Simulation summary

| Crystal | Space group | Case | Functional | Remark | Result | experimental value |
|---|---|---|---|---|---|---|
| PbCl2-type calcium fluoride | - | - | GW (G0W0@r2SCAN) | - | computed largest gap near E<sub>F</sub> 11.19 eV; computed HOMO-LUMO gap 11.19 eV | CaF2 (Fm-3m): band gap = 12.0 eV (approximate value) |
| Ti<sub>2</sub>Co | I4/mmm | - | BLYP | doubtful: it includes the strain energy of another functional's geometry | enthalpy of formation -0.3 eV/atom | - |
| RbSrRuO<sub>3</sub> | C2/m | - | r²SCAN | - | m<sub>e</sub>* along b 0.41 m₀; electron effective mass m<sub>e</sub>* along the c direction 9.3 m₀ | - |
| Mg<sub>3</sub>BeAl<sub>8</sub>O<sub>16</sub> | P6<sub>3</sub>mc | at T = 600 K | r²SCAN | - | phonon frequency at which cumulative κ<sub>lat</sub> reaches 50% of the total 131 1/cm; phonon frequency at which cumulative κ<sub>lat</sub> reaches 90% of the total 223 1/cm | - |